Simulation summary

According to r2SCAN, TiRhSn in P-62m has a mean Bader charge (Ti) of 1.36 e, a mean Bader charge (Rh) of -1.30 e and a mean Bader charge (Sn) of -0.06 e.
According to r2SCAN, tetragonal Ba<sub>2</sub>Ag<sub>4</sub>Ga<sub>3</sub>Sn in P-4m2 has a mean Bader charge (Ba) of 1.28 e, a mean Bader charge (Ag) of -0.56 e, a mean Bader charge (Ga) of -0.06 e and a mean Bader charge (Sn) of -0.14 e.
According to r2SCAN, the (14-50) surface of Y3InO6 in R-3 (ending in O over YO) has a surface energy of 1.58 J/m2.
At the LDA level, cubic Sr<sub>2</sub>TiPbO<sub>6</sub> in Fm-3m shows a hole mass (harmonic mean over directions) of 1.054 m_e.
According to r2SCAN, monoclinic HfZrNb<sub>4</sub>N<sub>2</sub> in P2<sub>1</sub>/m (2/2 superlattice) has a formation energy of -0.92 eV/atom.
At the PET-MAD-S 1.6 (machine-learned potential) level, KTlGeCl5Br in Imm2 shows a formation energy of -1.33 eV/atom.
At the r2SCAN level, hexagonal LaIrGe in P6<sub>3</sub>/mmc shows a colour CIELAB (L*) of 74, a colour CIELAB (a*) of 4, a colour CIELAB (b*) of -2 and a colour CIELAB (C*) of 5.
According to HSE06 + spin-orbit coupling, the Zn<sub>0.5</sub>Mg<sub>0.5</sub>S<sub>0.5</sub>Se<sub>0.5</sub>–Zn<sub>0.875</sub>Cd<sub>0.125</sub>S<sub>0.5</sub>Se<sub>0.375</sub>Te<sub>0.125</sub> heterointerface, coherently strained to (001)-oriented GaAs has an electron barrier from the first layer into the second of -0.314 eV, a hole barrier from the first layer into the second of -0.713 eV, a computed first layer's gap of 3.241 eV and a computed second layer's gap of 2.215 eV.
At the OFR2 level, cubic V<sub>3</sub>SbRh<sub>12</sub> in Im-3m shows a density of states within about 0.4 eV of the Fermi level of 0.762 states/eV per atom.
According to r2SCAN+U+rVV10, cubic TlCrBr<sub>3</sub> in Pm-3m has a unscreened plasma energy of free electrons of 2.44 eV, a lowest plasmon of 1.43 eV, a width of clear window above plasmon of 2.49 eV, a sunlight absorbed by an opaque piece of 76 %, a daylight through a 10 nm film of 96 % and a mean interband ε2 from 800 to 2500 nm of 3.7.
At the r2SCAN+U+rVV10 level, cubic Na<sub>6</sub>MnBr<sub>6</sub>Cl<sub>2</sub> in Fm-3m shows an energy above hull of 9 meV/atom and a density of 3.22 g/cm³.
According to GW (G₀W₀@r2SCAN), trigonal Co<sub>2</sub>Al<sub>4</sub>O<sub>9</sub> in P-3c1 has a computed band gap of 3.61 eV.